DFT results

Be3In2O4 (space group Cmm2) by r2SCAN => conventional cell volume (Z = 16) 1670 Å³, volume per atom 11.60 Å³
TaV3O8 (space group R-3) by TM => unit cell volume (hexagonal axes) 346.9 Å³, number of formula units Z 3
CaGeHNi (space group P4/nmm) by BEEF-vdW => cell volume 127.7 Å³, number of atoms in the cell 8, volume per atom 15.96 Å³
Co4Ir9Nb11 (space group Cmmm) by r2SCAN => cell volume V (48 atoms) 727.2 Å³